DFT results

Calculations on BaSrIrH$_5$ in Imm2 with r2SCAN meta-GGA yield a density of 5.76 g/cm³, an energy above competing phases of 14 meV/atom and a cohesive energy of 3.50 eV/atom.

With r2SCAN meta-GGA, we obtain for BaP2O6 in C2 a density of 3.58 g/cm³, an energy above competing phases of 53 meV/atom and a cohesive energy of 5.56 eV/atom. Measurements on BaP2O6 (amorphous) find a density of 3.66 g/cm³ (melt-quenched glass).

Calculations on VMo2N3 in P63/mcm with r2SCAN meta-GGA yield a density of 8.28 g/cm³, a cohesive energy of 5.78 eV/atom and a states at Fermi level of 0.48 per eV per atom.

Calculations on PdICl in R$\bar{3}$ with r2SCAN+rVV10 yield a density of 5.31 g/cm³, an energy above competing phases of 30 meV/atom and a cohesive energy of 2.87 eV/atom.

With r2SCAN+rVV10, we obtain for Tl$_4$V$_2$O$_7$·2H$_2$O in P$\bar{1}$ a density of 6.07 g/cm³ and a cohesive energy of 4.44 eV/atom.

Calculations on K$_2$BaGeS$_4$ in Cc with GGA-PBE yield a density of 2.97 g/cm³ and a cohesive energy of 3.67 eV/atom.

Calculations on LaAu$_3$TlIn$_3$ in Pmm2 with r2SCAN meta-GGA yield a density of 10.91 g/cm³, an energy above competing phases of 47 meV/atom, a cohesive energy of 3.41 eV/atom and a states at Fermi level of 0.41 per eV per atom.

With r2SCAN meta-GGA, we obtain for W$_3$Re$_3$Si$_2$B in P$\bar{6}$2m a density of 16.31 g/cm³, a cohesive energy of 7.01 eV/atom and a states at Fermi level of 0.66 per eV per atom.

With r2SCAN+U, we obtain for Cs9Mn5F24 in P4/mmm a density of 4.34 g/cm³ and an energy above competing phases of 24 meV/atom.

Calculations on HgAl2Te4 in P-42m with r2SCAN+rVV10 yield a density of 5.65 g/cm³ and a cohesive energy of 3.05 eV/atom. When HgAl2Te4 (defect chalcopyrite, I-4) is measured, the density is 5.81 g/cm³ (structure assignment uncertain).

Calculations on AgO2 in Pnnm with r2SCAN meta-GGA yield a density of 6.18 g/cm³, a cohesive energy of 2.83 eV/atom and a states at Fermi level of 0.49 per eV per atom.

Calculations on LiBa$_2$P in P6$_3$/mmc with BEEF-vdW yield a density of 3.52 g/cm³ and a states at Fermi level of 0.73 per eV per atom.